CaAgSb [#186]
functional: r²SCAN+rVV10
elastic constant (C11): 116 GPa
elastic constant (C12): 56.7 GPa
elastic constant (C13): 29.7 GPa
elastic constant (C33): 79.4 GPa
elastic constant (C44): 37.7 GPa

6H-zinc monosulfide, substitutional Al on the Zn site, 2b position, fractional coordinates 1/3, 2/3, 0.17
functional: HSE06 hybrid DFT
transition level below conduction band (+1/0): 0.04 eV
measured: ZnS (phase not stated): defect level below the conduction band = 0.1 eV (for Al, donor, approximate)

Fe3SI4 [P1]
functional: r²SCAN+U+rVV10
density: 4.27 g/cm³
energy above competing phases: 72 meV/atom

MgZrTi₂C [#123]
functional: r2SCAN meta-GGA
unscreened plasma energy of free electrons: 1.99 eV
lowest plasmon: 9.09 eV
sunlight absorbed by an opaque piece: 48 %
daylight through a 10 nm film: 26 %
mean interband ε2 from 800 to 2500 nm: 25

Mn₂Ga₅ [#127]
functional: r2SCAN meta-GGA
remark: without LO-TO splitting
top optical phonon: 260 cm-1

BaSrY4O8 [Pmc21]
functional: r2SCAN meta-GGA
elastic constant (C44): 61.7 GPa
elastic constant (C55): 57.6 GPa
elastic constant (C66): 65.9 GPa

TiMnO4 [P2/c], (001) surface, 4.9 Å film
functional: HSE06 hybrid DFT
remark: not the ground state
calculated band gap: 2.3 eV

Ba5AuP [P21/m]
functional: r²SCAN+rVV10
remark: metallic, and in good metals electrons carry most of the heat
bulk over shear modulus: 2.20
longitudinal sound speed: 2.19 km/s
transverse sound speed: 1.17 km/s
mean sound speed: 1.30 km/s
Debye temperature: 106 K
minimum lattice thermal conductivity: 0.19 W/(m K)

Sr5Nb4O15 [P-3c1]
functional: r²SCAN+rVV10
net moment: 0.0 μB/atom

Ca₆HfO₈ [#225], (100)-oriented surface
functional: the study of adsorption in HSE06+D4 (starting from r²SCAN's structures)
adsorption energy of F by HSE06+D4: -1.154 eV

Ni₂PtSi₄ [#166]
functional: r2SCAN meta-GGA
mean phonon frequency (Ni): 233 cm-1
mean phonon frequency (Pt): 99 cm-1
mean phonon frequency (Si): 294 cm-1

AgHgPTe₄ [#7]
functional: DFT-LDA
remark: doubtful: it includes the strain energy of another functional's geometry
energy of formation: 0.1 eV/atom